DFT results

crystal, symmetry, case, functional, remark, result
orthorhombic MgZnS₂, Pmc2₁, "point defect Zn_S, on the 2a site, fractional coordinates 0, 0.17, 0.39", r²SCAN with HSE06 band edges, further charges may be stable, (+2/+1) double donor level above the valence band 2.01 eV; (+2/+1) double donor level below the conduction band 1.88 eV; (+1/0) donor level above the valence band 2.56 eV; (+1/0) donor level below the conduction band 1.32 eV; (0/-1) acceptor level above the valence band 3.36 eV; (0/-1) acceptor level below the conduction band 0.53 eV
NbS₃-I, -, valence-band holes, r²SCAN + spin-orbit coupling, "The undoped crystal's own electrons and holes change the coefficient by 10 μV/K or more up to 10¹⁹ per cm³ at 600 K and up to 10²⁰ at 900 K, and the second set's often at heavier doping and lower temperature too. Those values, of which some even have their sign reversed, hang on the gap, and on giving electrons and holes the same relaxation time. r2SCAN usually makes a gap too narrow. HSE06 gives these bands a gap of 1.09 eV", absolute Seebeck coefficient S(T = 600 K) at doping level N = 1e+18 cm⁻³ -234 μV/K; absolute Seebeck coefficient S(T = 600 K) at doping level N = 1e+19 cm⁻³ 254 μV/K; absolute Seebeck coefficient S(T = 600 K) at doping level N = 1e+20 cm⁻³ 346 μV/K; absolute Seebeck coefficient S(T = 600 K) at doping level N = 1e+21 cm⁻³ 154 μV/K
monoclinic CaMg₃GeN₄, Cm, "point defect C_N, on the 2a site, fractional coordinates 0.14, 0, 0.54", r²SCAN with HSE06 band edges, -, unpaired-spin count for q = 0 1; unpaired-spin count for q = -1 0.00
orthorhombic KLiBaF₄, Cmcm, -, r²SCAN, -, energy spacing of the two uppermost valence bands 0.03 eV
amorphous HfAl2O5, -, I on O's site, HSE, this method missed its lab check; a learned potential made the glass; only 2 of 6 sites gave a value, "1σ site-to-site variation in the vertical trap level above E_V, charge state change 0 to -1 0.47 eV"
Rb12WO6, R-3, -, "r²SCAN, for the best-conducting or the mean polarisation", -, lowest plasmon resonance energy (max-conductivity or avg. polarization) 1.97 eV
tetragonal Zr₄ZnAl, I422, -, r²SCAN, -, shear modulus 52.8 GPa; Young modulus 135 GPa; ν 0.28; D_calc 6.19 g/cc; bulk modulus 104 GPa; universal anisotropic index 0.17
tetragonal Ti₂Co₂Zn, P4/mbm, -, r²SCAN, -, reflectivity for light of wavelength 450 nm 54 %; reflectivity for light of wavelength 550 nm 55 %; reflectivity for light of wavelength 633 nm 57 %; reflectivity for light of wavelength 650 nm 57 %
trigonal ZnHfN₂, P3m1, "temperature: 300, mass of: Zn, mass: 24.3", "Boltzmann equation in the hybrid HSE06, with Zn's mass set to 24.3", -, "direction-averaged lattice thermal conductivity κ_lat at 300 K from the HSE06 phonon BTE with one element's atomic mass altered 13.84 W/m-K; largest eigenvalue of the κ_l tensor at 300 K (Peierls–Boltzmann equation, HSE06, mass of one species rescaled) 14.18 W/m-K; smallest eigenvalue of κ_lat (HSE06, phonon BTE, T = 300 K, one element's mass altered) 13.67 W/m-K; lattice thermal conductivity anisotropy ratio κ_max/κ_min at 300 K (BTE, HSE06, one element's mass changed) 1.04; HSE06-BTE mean phonon thermal conductivity κ_ph at 300 K with no isotope disorder and the mass of one element substituted 13.93 W/m-K; average fractional linewidth Γ/ω at T = 300 K from the HSE06 phonon BTE with a fictitious mass for one atomic species 2.74 %"
monoclinic La₆Sb₂Se₃S, C2, -, GGA-PBEsol, -, computed VBM–CBM gap 0.00 eV
monoclinic Cu₂TiSe₃, C2/m, "point defect Ti_Cu, 4i, frac. coords. 0.04 0 0.16, growth conditions minimizing the defect's E_form", r²SCAN with HSE06 band edges, further charges may be stable, midgap formation energy 1.04 eV
orthorhombic Ag₂AlF₅, Cmcm, -, r²SCAN shifted to the HSE06 gap, -, direct absorption onset at α = 1 μm⁻¹ 4.07 eV; computed onset energy in excess of the band gap E_g 0.67 eV; direct absorption onset at α = 10 μm⁻¹ 6.45 eV; α_dir(589 nm) 0.00 per μm; ideal solar conversion efficiency of a 0.5 micron thick PV cell without phonon-assisted absorption 0.1 %
monoclinic AsNO, Cc, -, HSE, -, lowest q = 0 optical phonon frequency ν_opt (minus sign if imaginary) 179.8 cm⁻¹
6H-Ba₃SmRu₂O₉, -, -, r²SCAN, has imaginary modes; without LO-TO splitting, highest optical phonon frequency at Γ 797 cm⁻¹
orthorhombic La₂Ga₃Sn₃, Pmmm, -, r²SCAN, -, unscreened Drude plasma frequency ħω_p 5.49 eV; minimum unscreened plasma energy over polarizations 4.44 eV; first (lowest) plasmon energy 13.45 eV; LSPR quality factor −ε′/ε″ (λ = 633 nm) 0.73; solar absorptance α_s (opaque) 28 %; T_vis of a 10 nm film 18 %
orthorhombic Cu₃VTe₂S₂, Cmm2, -, r²SCAN, -, elastic tensor component C44 20.3 GPa; elastic tensor component C55 19.4 GPa; elastic tensor component C66 27.7 GPa
orthorhombic SrCa₂Ga₄, Immm, -, LDA, -, D(E) averaged from about 0.2 eV below to about 0.2 eV above E_F 0.623 states/eV per atom
trigonal InAl₂F₉, P321, -, r²SCAN, -, static k value 5.0
orthorhombic Sr₃P₄, Fdd2, "point defect S_P, 16b (0.09, 0.17, 0.99)", r²SCAN+rVV10 with HSE06 band edges, -, (+1/0) donor level above the valence band 0.55 eV; (+1/0) donor level below the conduction band 0.95 eV; (0/-1) acceptor level above the valence band 0.94 eV; (0/-1) acceptor level below the conduction band 0.56 eV
triclinic NbOTe₄Cl₄, P-1, -, r²SCAN+rVV10, -, energy spacing of the two uppermost valence bands 0.00 eV
monoclinic AgBSe₂, P2₁, -, r²SCAN+rVV10, -, in-plane m_e* 0.57 m_e; density-of-states mass of conduction electrons 1.5 m_e; conduction-band effective DOS at 300 K 4.6e+19 cm⁻³; energy difference between the first and second conduction bands 1.21 eV; hole effective mass 1.7 m_e; m_h* (∥ layers) 1.4 m_e
tetragonal Sc₄HfAl₅, P4/mmm, -, r²SCAN, -, bulk resistivity times mean free path along the axis where the product is largest 26.0 ×10⁻¹⁶ Ω m²
tetragonal LaAuZnAl₂, I-4m2, -, r²SCAN, -, CIELAB lightness L* 79; CIELAB a* -1; yellowness (b*) -1; chroma in the CIE L*a*b* colour space 1
monoclinic In₂Rh₃O₈, C2/m, -, r²SCAN, -, volume magnetization μ_0M 0.075 T; spin polarization at E_F -98 %
PdPtS2, Pmna, at 300 K, r²SCAN, -, lattice thermal conductivity κ_L of an individual 100 nm crystallite along the a axis 17 W/m-K; lattice thermal conductivity κ_L of an individual 100 nm crystallite along the b axis 15 W/m-K; lattice contribution to the thermal conductivity along c within one grain of size 100 nm 17 W/m-K
BaCaBi2O4I2, Amm2, +2% biaxial strain in the (001) plane, LDA, -, computed minimum direct band gap 2.919 eV
Zn2OS, I-42d, interstitial S, r²SCAN with HSE06 band edges, -, (+2/+1) double donor level above the valence band 0.64 eV; (+2/+1) double donor level below the conduction band 1.92 eV; (+1/0) donor level above the valence band 0.70 eV; (+1/0) donor level below the conduction band 1.85 eV
monoclinic LiSrAsS₃, P2₁/c, -, r²SCAN, -, electron effective mass at 17° from the normal to the bc plane 0.32 m_e; electron effective mass along [010] 0.59 m_e; electron mass 17° off the c-axis 0.64 m_e
a-Hf-Al-O (cation ratio Hf:Al = 90:10), -, -, r²SCAN+rVV10, a learned potential made the glass, material density 8.974 g/cc; Young modulus 148.580 GPa; ⟨CN_cation⟩ 6.261; mean bond distance 2.085 Å; formation energy E_f -3.683 eV atom⁻¹
IrGa on AlGaN2(000-1), -, -, r²SCAN with HSE06 band edges, this method failed its lab check, Φ_Bn 2.32 eV; Φ_Bp 1.86 eV
glaserite-type K₃ScV₂O₈, -, -, r²SCAN, -, electronic dielectric constant 3.36; ionic contribution to the dielectric constant 9.14; refractive index n 1.83; double refraction 0.029; sub-gap reflectivity R 0.086; electronic polarisability 22.4 Å³ per formula unit
monoclinic Li₃NbO₄, C2/m, -, r²SCAN, -, density-of-states mass of conduction electrons 2.6 m_e; conduction-band effective DOS at 300 K 1.1e+20 cm⁻³; energy difference between the first and second conduction bands 1.79 eV; hole effective mass 2.0 m_e; hole DOS effective mass 4.4 m_e; N_v at 300 K 2.3e+20 cm⁻³